DFT results

r²SCAN predicts that Nd2Be2SiO7 (space group P-421m) has a bulk modulus of 166 GPa.
r²SCAN predicts that Mg8Pt2Ag (space group C2/m) has an interband ε2 (3 eV) of 4.3 and an interband ε2 (5 eV) of 2.6.
r²SCAN predicts that tetragonal CaGe2Y2 (space group P4/mbm) has a unscreened plasma energy of free electrons of 2.03 eV, a lowest plasmon of 14.10 eV, a sunlight absorbed by an opaque piece of 54 %, a daylight through a 10 nm film of 28 %, a width of hyperbolic range of 0.00 eV and a mean interband ε2 from 800 to 2500 nm of 16.
r²SCAN gives Al15BN16 (space group P3m1) a density of 3.28 g/cm³ and a cohesive energy of 5.82 eV/atom.
r²SCANh gives trigonal GeMgSe3Zn (space group P3m1) (at 1 GPa) a calculated smallest direct gap of 1.792 eV.
r²SCAN+U gives monoclinic FeGeLi4O6 (space group C2) an energy of formation of -2.0 eV per atom.
r²SCAN gives ZnIn4 (space group I4/mmm) a unscreened plasma energy of free electrons of 10.09 eV, a least unscreened plasma energy over polarisations of 9.70 eV, a lowest plasmon of 11.15 eV, a plasmonic quality −ε1/ε2 at 633 nm of 3.3, a sunlight absorbed by an opaque piece of 8 % and a daylight through a 10 nm film of 14 %.
r²SCAN predicts that tetragonal AsAu5 (space group P4/mmm) has a plasma frequency of 7.25 eV, a rms Fermi velocity of 11.3 ×10⁵ m/s, a resistivity times mean free path of 11.1 ×10⁻¹⁶ Ω m², a lowest plasma frequency of 7.09 eV, a highest plasma frequency of 7.56 eV and a resistivity times mean free path along best axis of 11.0 ×10⁻¹⁶ Ω m².